Calculations on the MgS(100)/hexagonal BN(0001) heterointerface with r2SCAN+rVV10 with HSE06 band edges yield a VBO (MgS − BN) of 0.886 eV and a CBO (MgS − BN) of -0.797 eV.

With r2SCAN+rVV10 with HSE06 band edges, we obtain for Pnma LaScO3(001) on Fm-3m PbS(110) a VBO (LaScO<sub>3</sub> − PbS) of -2.26 eV.

Calculations on the SrO(100)/La<sub>2</sub>SiO<sub>5</sub>(100) heterointerface with r2SCAN+rVV10 with HSE06 band edges yield a VBO (SrO − La<sub>2</sub>SiO<sub>5</sub>) of 1.20 eV and a CBO (SrO − La<sub>2</sub>SiO<sub>5</sub>) of -0.27 eV.

With r2SCAN+rVV10 with HSE06 band edges, we obtain for the Ba<sub>2</sub>PbO<sub>4</sub>(001)/K<sub>2</sub>SnCl<sub>6</sub>(100) heterointerface a VBO (Ba<sub>2</sub>PbO<sub>4</sub> − K<sub>2</sub>SnCl<sub>6</sub>) of 2.36 eV and a CBO (Ba<sub>2</sub>PbO<sub>4</sub> − K<sub>2</sub>SnCl<sub>6</sub>) of 1.08 eV.

With r2SCAN+rVV10 with HSE06 band edges, we obtain for the Cu<sub>2</sub>HgSiSe<sub>4</sub>(010)/BaAgP(0001) heterointerface a VBO (Cu<sub>2</sub>HgSiSe<sub>4</sub> − BaAgP) of -0.88 eV and a CBO (Cu<sub>2</sub>HgSiSe<sub>4</sub> − BaAgP) of -0.57 eV.

With r2SCAN+rVV10 with dielectric-dependent hybrid r2SCAN band edges, we obtain for the CuCl(110)/Si<sub>3</sub>Ge(112) [diamond structure (110)] heterointerface (remark: this method missed its lab check) a VBO (CuCl − Si<sub>3</sub>Ge) of -1.51 eV and a CBO (CuCl − Si<sub>3</sub>Ge) of 0.73 eV.

With r2SCAN+rVV10 with HSE06 band edges, we obtain for Fm-3m LiF(100) on Pm-3m BaSnO3(100) a VBO (LiF − BaSnO<sub>3</sub>) of -2.68 eV and a CBO (LiF − BaSnO<sub>3</sub>) of 6.58 eV.

Calculations on the hexagonal BN(0001)/PtO<sub>2</sub>(010) heterointerface with r2SCAN+rVV10 with HSE06 band edges yield a VBO (BN − PtO<sub>2</sub>) of 0.35 eV and a CBO (BN − PtO<sub>2</sub>) of 3.75 eV.

With r2SCAN+rVV10 with HSE06 band edges, we obtain for the cubic ZnS(110)/BeS(110) heterointerface a VBO (ZnS − BeS) of 0.125 eV and a CBO (ZnS − BeS) of -0.549 eV.

Calculations on the SnO(001)/Sr<sub>2</sub>ZnN<sub>2</sub>(001) heterointerface with r2SCAN+rVV10 with HSE06 band edges yield a VBO (SnO − Sr<sub>2</sub>ZnN<sub>2</sub>) of -0.0609 eV and a CBO (SnO − Sr<sub>2</sub>ZnN<sub>2</sub>) of -1.44 eV.

Calculations on the NiO(100)/monoclinic Al<sub>2</sub>O<sub>3</sub>(100) heterointerface with r2SCAN+rVV10 with HSE06 band edges yield a VBO (NiO − Al<sub>2</sub>O<sub>3</sub>) of 1.45 eV and a CBO (NiO − Al<sub>2</sub>O<sub>3</sub>) of -0.558 eV.

With r2SCAN+rVV10 with HSE06 band edges, we obtain for the LiBr(100)/Rb<sub>2</sub>CaH<sub>4</sub>(001) heterointerface a VBO (LiBr − Rb<sub>2</sub>CaH<sub>4</sub>) of -0.60 eV and a CBO (LiBr − Rb<sub>2</sub>CaH<sub>4</sub>) of 1.11 eV.

Calculations on F-43m CdTe(110) on P-4m2 CdZnTe2(100) [zincblende (110)], fit 3 with r2SCAN+rVV10 with dielectric-dependent hybrid r2SCAN band edges (remark: this method missed its lab check) yield a VBO (CdTe − CdZnTe<sub>2</sub>) of -0.17 eV and a CBO (CdTe − CdZnTe<sub>2</sub>) of -0.37 eV.

Calculations on the RbO(001)/Bi<sub>2</sub>O<sub>2</sub>Se(103) heterointerface with r2SCAN+rVV10 with HSE06 band edges yield a VBO (RbO − Bi<sub>2</sub>O<sub>2</sub>Se) of 0.70 eV.

Calculations on the BaAgP(10-10)/SrTiO<sub>3</sub>(100) heterointerface with r2SCAN+rVV10 with HSE06 band edges yield a VBO (BaAgP − SrTiO<sub>3</sub>) of 3.35 eV and a CBO (BaAgP − SrTiO<sub>3</sub>) of 0.746 eV.

Calculations on the GaAs(111)B/Ag<sub>2</sub>BaSnS<sub>4</sub>(010) heterointerface with r2SCAN+rVV10 with HSE06 band edges yield a VBO (GaAs − Ag<sub>2</sub>BaSnS<sub>4</sub>) of 0.178 eV and a CBO (GaAs − Ag<sub>2</sub>BaSnS<sub>4</sub>) of 0.163 eV.